First-principles data

Q: What does r²SCAN give for TiMo2Cr2 (Cmcm)?
A: The magnetisation is 0.14 T and the spin polarisation at Fermi level is -50 %.

Task: estimate the r²SCAN result for KNp(SO4)2 (P-1).
Answer: magnetisation 0.29 T

Q: What does r²SCAN give for VMnRu2 (Fm-3m)?
A: The magnetisation is 0.88 T and the spin polarisation at Fermi level is 84 %.

Task: estimate the r²SCAN result for NbV3W (C2/m).
Answer: magnetisation 0.031 T and spin polarisation at Fermi level 7 %